Computed values

## I-4m2 KGa3(112) on Fd-3m Si(100)
r2SCAN+rVV10 results
d_min (film–substrate): 2.43 Å
dipole-induced potential shift at the interface: -1.28 eV

## NaCaIrH₆ (space group P4/nmm), under biaxial strain of +1.6% in the (001) plane, other dimensions fixed
HSE06+BSE results
refractive index n at 589 nm with electron-hole interaction: 2.115

## La₃Pd₄ (space group Cmcm)
DFT (r2SCAN) results
imaginary part of the interband dielectric function at 0.5 eV: 58
imaginary part of the interband dielectric function at 0.75 eV: 39
imaginary part of the interband dielectric function at 1 eV: 34
imaginary part of the interband dielectric function at 1.25 eV: 25
imaginary part of the interband dielectric function at 1.5 eV: 22
imaginary part of the interband dielectric function at 2 eV: 13

## CaGaNpCl₆ (space group P-31c)
r2SCAN+rVV10 results
enthalpy of formation: -2.15 eV atom⁻¹

## Bi₂Se₃ (space group C2/m), Sn at the Bi position (Sn_{Bi}), 4i site at (0.02, 0, 0.29)
r2SCAN+rVV10 with HSE06 band edges results
remark: further charges may be stable
E_ZPL (hole capture, initial charge -1): 0.51 eV
reorganization energy for hole capture by the q = -1 defect: 0.22 eV
mean energy of the phonons coupled to hole capture by a centre of charge -1: 13 meV
lower bound on the HR factor for hole capture at charge -1: 17.0
classical nonradiative hole-trapping barrier (defect charge -1 before capture): 0.09 eV
peak photon energy emitted if hole capture by the -1 charge state is radiative: 0.29 eV

## Hf2GaAl3 (space group R-3m)
PET-OMAD-S (machine-learned potential) results
minimum optical phonon frequency ω_min at the Γ point (imaginary modes negative): 106.7 cm-1

## Y₂CBr₂ (space group R-3m)
hybrid DFT (HSE06) results
calculated Eg (1L): 1.61 eV

## TaNiRuPd (space group Pmmm)
DFT (r2SCAN) results
remark: metallic, and in good metals electrons carry most of the heat
B/G: 2.10
vl: 5.55 km/s
transverse acoustic velocity: 3.00 km/s
mean sound velocity vm: 3.35 km/s
Debye temperature: 414 K
lower limit of lattice thermal conductivity: 1.1 W m-1 K-1

## Au₂In (space group I4/mmm), Pd at the Au position (Pd_{Au}), 1 out of 18
hybrid DFT (HSE06) results
energy of substitution: -0.80 eV

## Tl2Zr2SnSe6 (space group C2/m)
r2SCAN+rVV10 results
number of electrons in occupied 5p states per Sn atom: 1.7
number of electrons in occupied 4p states per Se atom: 4.6
normalized first moment of the occupied Se 4p projected density of states about the VBM: -2.76 eV

## Ca2ScRh4Sb3 (space group P-4m2)
DFT (r2SCAN) results
calcium 3d density of states at the Fermi energy per eV per calcium atom: 0.33
scandium 3d density of states at the Fermi energy per eV per scandium atom: 0.60
rhodium 4d density of states at the Fermi energy per eV per rhodium atom: 0.51
antimony 5s density of states at the Fermi energy per eV per antimony atom: 0.028
antimony 5p density of states at the Fermi energy per eV per antimony atom: 0.43

## CaYPd₄Si₂P₂ (space group P4mm), under uniaxial strain of +3% in the [110] direction
DFT (r2SCAN) results
calculated bandgap: 0.00 eV

## BaAg₂SiS₃Se (space group Cm)
DD-RSH-CAM results
calculated bandgap: 2.38 eV

## Ca₃Ga₂Ge₃ (space group Cmcm)
DFT (r2SCAN) results
zz component of the Ga electric-field-gradient tensor in its principal axis system: 2.43 ×10²¹ V/m²
asymmetry parameter of the electric field gradient at Ga: 0.92
unsigned quadrupole coupling constant (QCC) of Ga: 10.1 MHz
max. NQR freq. (Ga): 5.69 MHz

## NaFeP₂O₈ (space group P-1)
r2SCAN+U results
me* (DOS): 23 m_0
conduction band effective density of states Nc at 300 K: 2.7e+21 per cm³
energy separation to the next conduction band of the same spin: 0.01 eV
valence-band hole effective mass: 3.3 m_0
mh* (DOS): 3.3 m_0
effective DOS Nv (T = 300 K): 1.5e+20 per cm³

## Y₂PdCuAl₄ (space group Amm2)
DFT (r2SCAN) results
11 component of the elastic stiffness tensor in Voigt notation: 156 GPa
12 component of the elastic stiffness tensor in Voigt notation: 91.8 GPa
13 component of the elastic stiffness tensor in Voigt notation: 36.1 GPa
22 component of the elastic stiffness tensor in Voigt notation: 175 GPa
23 component of the elastic stiffness tensor in Voigt notation: 71.6 GPa
33 component of the elastic stiffness tensor in Voigt notation: 144 GPa

## CuV₂(NH₃)₂O₆ (space group P2/c)
r2SCAN+U results
minimum nitrogen–hydrogen bond distance d_min: 1.02 Å
minimum vanadium–oxygen bond distance d_min: 1.62 Å
minimum copper–oxygen bond distance d_min: 1.97 Å

## TaNbB₂ (space group Amm2)
DFT (r2SCAN) results
44 component of the elastic stiffness tensor in Voigt notation: 235 GPa
55 component of the elastic stiffness tensor in Voigt notation: 208 GPa
66 component of the elastic stiffness tensor in Voigt notation: 267 GPa

## MoCo5Pt6 (space group Immm), (001) surface, 11.3 Å film
DFT-PBEsol results
surface energy per unit area: 2.53 J m⁻²

## Rb₃U₃Ge₂O₁₃ (space group P-62c)
r2SCAN+U shifted to the HSE06 gap results
direct optical absorption onset E_onset at 1 μm⁻¹: 5.16 eV
calculated offset of the absorption onset above the band gap: 1.31 eV
direct optical absorption onset E_onset at 10 μm⁻¹: 5.28 eV
direct absorption coefficient at 589 nm: 0.00 per μm
theoretical maximum power conversion efficiency of a 0.5 μm thick solar cell from direct absorption: 0.0 %

## AlB2N2Sb (space group Imm2)
hybrid DFT (HSE06) results
remark: doubtful: it relaxed to a cell whose proportions differ from the given one's by over 8%
average DOS within approximately ±0.2 eV of the Fermi level: 0.167 states/eV per atom

## CsLiCrO₄ (space group P2₁/c)
DFT (r2SCAN) results
remark: without LO-TO splitting
highest-frequency Γ mode without LO–TO splitting: 985 cm-1

## RbNa₂MnBr₆ (space group P1)
r2SCAN+U+rVV10 results
enthalpy of formation: -1.42 eV atom⁻¹

## RuO₂ (100) with a fcc Co (110) overlayer
r2SCAN+rVV10 results
work of separation per unit area: 2.95 J m⁻²
d_min (film–substrate): 1.89 Å

## CdTe (100)/CaO (100) interface
r2SCAN+rVV10 with HSE06 band edges results
VBO (film relative to the substrate): 1.49 eV
CBO (film relative to the substrate): -2.54 eV

## HfZrAl6 (space group I4mm)
DFT (r2SCAN) results
hafnium 5d density of states at the Fermi energy per eV per hafnium atom: 0.54
zirconium 4d density of states at the Fermi energy per eV per zirconium atom: 0.60
aluminum 3p density of states at the Fermi energy per eV per aluminum atom: 0.11

## PdAg5Sn2 (space group P3m1)
DFT (r2SCAN) results
a: 3.104 Å
length of lattice vector c: 18.30 Å

## Fe2CoGa (space group F-43m)
DFT (LDA) results
total magnetic moment per atom: 1.18 μB/atom
measured: Fe2CoGa (L2_1, Fm-3m): saturation moment per atom 1.27 μB

## orthorhombic CoTe₂ (space group Pnnm)
DFT (r2SCAN) results
1D u_rms(Co) at 298 K: 0.078 Å
1D u_rms(Te) at 298 K: 0.078 Å

## CaO₂H₂ (0001) with a Pt₃Te₄ (0001) overlayer
r2SCAN+rVV10 results
d_min (film–substrate): 2.52 Å
dipole-induced potential shift at the interface: 0.331 eV

## Mg2RhIr (space group Cm)
DFT (r2SCAN) results
optical dielectric constant (real part, 633 nm): 4.6
imaginary relative permittivity (2nk) at 633 nm: 27

## AgMg₂InS₄ (space group I-42m)
DFT (r2SCAN) results
electron Fröhlich coupling constant: 0.655
polaron binding energy for electrons: 28 meV
electron polaron effective mass: 0.27 m_0
Fröhlich α (holes): 1.53
binding energy E_pol of a hole polaron: 66 meV